Crystal & Symmetry & Functional & Remark & Electron effective mass m* [m₀] \\
\hline
Tl3NpO6 & Fm-3m & r2SCAN meta-GGA & - & 17.00 \\
Cu2 I4 Rb1 Tl1 & I222 & r2SCAN+rVV10 & - & 2.50 \\
O3 Sn2 Zn1 & Pmn2$_{1}$ & DFT (PBEsol) & doubtful & 0.39 \\
F4 K1 Pd1 & Cmcm & r2SCAN meta-GGA & - & 1.20 \\
ScUSe4 & P2/m & r2SCAN+rVV10 & - & 4.70 \\
cesium hexafluorostannate(IV) & Fm$\bar{3}$m & DFT-LDA & - & 0.66 \\
arsenopyrite-type FeAsTe & - & r2SCAN meta-GGA & - & 1.90 \\
Sr2OsO6 & P-3 & r2SCAN+D3(BJ) & doubtful & 1.02 \\